Simulation summary

Formula; Symmetry; Method; Result
BFe6NZn2; P4/mmm, No. 123; PBE; "cell volume V 109.0 Å³; number of atoms in the cell 10"
H6LiMnNa2; P-3m1, No. 164; PBEsol; conventional cell volume (10 atoms) 111.0 Å³
InBSb2; P-4m2; LDA; volume of the unit cell (4 atoms) 97.93 Å³
Cu2LaO2ScTe2; P4mm, No. 99; MACE-MPA-0 (machine-learned potential); "unit cell volume 153.5 Å³; number of atoms in the cell 8; volume per atom 19.19 Å³"